DFT results

| compound | symmetry | case | theory | remark | result | experiment |
|---|---|---|---|---|---|---|
| orthorhombic dicalcium stannide (Ca2Sn) | - | - | self-consistent phonons (a learned potential corrected by r2SCAN, on DFT's structure as the potential relaxed it when warm) | - | dynamical stabilization temperature (SCPH, r2SCAN-corrected potential) 0.0 K; static frequency of the softest cell-doubling mode at 600 K (SCPH, r2SCAN-corrected potential) 37 cm^-1; static SCPH frequency of the lowest zone-center optical mode at 600 K using an r2SCAN-corrected MLIP 58 cm^-1; minimum static SCPH frequency in the supercell at 600 K with a machine-learned potential corrected to r2SCAN 31 cm^-1; vibrational entropy at 600 K from SCPH with an r2SCAN-corrected machine-learning potential 168.9 J/(mol K); SCPH lattice vibrational free energy at 600 K (r2SCAN-corrected machine-learned force field) -194.1 meV atom⁻¹ | - |
| tetragonal Ca₂Bi | I4/mmm, No. 139 | - | DFT (PBEsol) | - | lowest optical phonon frequency at Γ (imaginary shown as negative) 50.51 cm^-1; direction-averaged CLTE at 300 K 18.21 ppm/K; CTE perpendicular to c at 300 K 20.57 ppm/K; linear thermal expansivity along c at 300 K 13.49 ppm/K; heat-capacity-weighted average of the mode Grüneisen parameters at 300 K 1.453; molar heat capacity at constant pressure and 300 K 74.25 J/(mol K) | - |
| SrGaSiH | P3m1 | - | DFT (PBEsol) | - | lowest optical phonon frequency at Γ (imaginary shown as negative) 130.8 cm^-1; direction-averaged CLTE at 300 K 13.44 ppm/K; CTE perpendicular to c at 300 K 8.728 ppm/K; linear thermal expansivity along c at 300 K 22.85 ppm/K; heat-capacity-weighted average of the mode Grüneisen parameters at 300 K 1.188; molar heat capacity at constant pressure and 300 K 76.00 J/(mol K) | - |
| rhombohedral lithium nitrate (LiNO3) | R3̄c, No. 167 | - | PET-OMAD-S (machine-learned potential) | - | lowest optical phonon frequency at Γ (imaginary shown as negative) 132.8 cm^-1; direction-averaged CLTE at 300 K 36.84 ppm/K; CTE perpendicular to c at 300 K 31.59 ppm/K; linear thermal expansivity along c at 300 K 47.35 ppm/K; heat-capacity-weighted average of the mode Grüneisen parameters at 300 K 1.676; molar heat capacity at constant pressure and 300 K 83.55 J/(mol K) | heat capacity = 83.3 J/(mol K) (298 K) |
| tetragonal CsBaMg₃P₃ | P4/nmm, No. 129 | element: Ba | r2SCAN+rVV10, harmonic | - | ω_upper/ω_lower of the lowest phonon gap (r2SCAN, 1 if none) 1; E_ZPE (r2SCAN) 37.0 meV atom⁻¹; r2SCAN phonon entropy Sph(298 K) 256.0 J/(mol K); Ba phonon band center from r2SCAN 61 cm^-1; average force constant of the Ba atoms from the r2SCAN meta-GGA 36 N/m | - |
| cubic ZrAg₂Cd | Fm3̄m, No. 225 | - | PET-OMAD-S (machine-learned potential) | - | lowest optical phonon frequency at Γ (imaginary shown as negative) 110.8 cm^-1; direction-averaged CLTE at 300 K 14.99 ppm/K; heat-capacity-weighted average of the mode Grüneisen parameters at 300 K 2.247; molar heat capacity at constant pressure and 300 K 99.84 J/(mol K); S at 298.15 K 168.96 J/(mol K) | - |
| tetragonal CsInPo₂ | I4/mcm, No. 140 | - | PBEsol, harmonic | - | PBEsol first phonon gap edge ratio (upper/lower, 1 if gapless) 1.25; ZPE (PBEsol) 13.4 meV atom⁻¹; vibrational entropy at 298 K (PBEsol) 222.4 J/(mol K) | - |
| rhombohedral GeSnSSe | R3m, No. 160 | - | DFT (PBEsol) | - | lowest optical phonon frequency at Γ (imaginary shown as negative) 62.82 cm^-1; direction-averaged CLTE at 300 K 13.80 ppm/K; heat-capacity-weighted average of the mode Grüneisen parameters at 300 K 1.125; molar heat capacity at constant pressure and 300 K 98.12 J/(mol K); S at 298.15 K 166.88 J/(mol K) | - |
| cubic BaZn | Pm3̄m, No. 221 | - | PET-OMAD-S (machine-learned potential) | - | direction-averaged CLTE at 300 K 22.82 ppm/K; heat-capacity-weighted average of the mode Grüneisen parameters at 300 K 1.238; molar heat capacity at constant pressure and 300 K 50.62 J/(mol K); S at 298.15 K 105.78 J/(mol K) | - |
| trigonal cobalt antimonate (CoSb2O6) | P3̄1m, No. 162 | - | PBEsol, harmonic | - | vibrational entropy at 298 K (PBEsol) 165.6 J/(mol K); minimum phonon wavenumber over wave vectors that double the unit cell (DFT-PBEsol, negative when imaginary) 76 cm^-1; highest zone-centre vibrational frequency in PBEsol neglecting LO–TO splitting 613 cm^-1; PBEsol mean phonon frequency ⟨ω⟩ 366 cm^-1; ZPE (PBEsol) 68.1 meV atom⁻¹; PBEsol first phonon gap edge ratio (upper/lower, 1 if gapless) 1.13 | - |
| rock-salt cesium hydride (CsH) | Fm3̄m, No. 225 | - | DFT (PBE) | doubtful | direction-averaged CLTE at 300 K 44.57 ppm/K; heat-capacity-weighted average of the mode Grüneisen parameters at 300 K 1.176; molar heat capacity at constant pressure and 300 K 43.20 J/(mol K); S at 298.15 K 74.44 J/(mol K) | heat capacity = 40.6 J/(mol K) (298 K) |
| chalcopyrite lithium indium telluride (LiInTe2) | I4̄2d, No. 122 | - | PBEsol, harmonic, at constant volume | - | PBEsol harmonic phonon heat capacity CV at 298 K 93.6 J/(mol K) | - |
| orthorhombic BaInS₂Cl | Pmc2₁, No. 26 | - | PBEsol, harmonic, at constant volume | - | PBEsol harmonic phonon heat capacity CV at 298 K 117.5 J/(mol K) | - |
| trigonal lithium niobate (LiNbO3) | - | - | DFT (PBEsol) | - | direction-averaged CLTE at 300 K 12.13 ppm/K; heat-capacity-weighted average of the mode Grüneisen parameters at 300 K 1.382; molar heat capacity at constant pressure and 300 K 96.70 J/(mol K); S at 298.15 K 87.65 J/(mol K) | linear thermal expansion coefficient = 10 10⁻⁶/K (273 to 673 K, mean linear coefficient), heat capacity = 96 J/(mol K) (single crystal, 298 K, near-stoichiometric composition), standard entropy = 85.4 J/(mol K) (hexagonal, 298 K) |
| tetragonal KCuAlF₆ | P4mm, No. 99 | - | a learned potential, harmonic, on a structure that the potential relaxed and DFT didn't | - | upper-to-lower edge frequency ratio of the lowest phonon band gap (machine-learning potential, 1 if no gap) 1.14; zero-point vibrational energy (ZPVE) from a machine-learning interatomic potential 55.9 meV atom⁻¹; MLIP vibrational entropy S_vib at 298 K 207.0 J/(mol K) | - |
| rhombohedral Ni₄GeSi₃ | R3, No. 146 | - | DFT (PBEsol) | - | lowest optical phonon frequency at Γ (imaginary shown as negative) 106.3 cm^-1; direction-averaged CLTE at 300 K 13.59 ppm/K; heat-capacity-weighted average of the mode Grüneisen parameters at 300 K 2.282; molar heat capacity at constant pressure and 300 K 188.56 J/(mol K); S at 298.15 K 225.84 J/(mol K) | - |